Q: What does HSE06 give for a missing N atom (v_N) in Y₃ONS₂ (C2/m) (remark: further charges may be stable)?
A: The (3+/2+) CTL above the VBM is 1.22 eV, the (3+/2+) CTL below the CBM is 2.01 eV, the (2+/+) CTL above the VBM is 2.02 eV and the (2+/+) CTL below the CBM is 1.22 eV.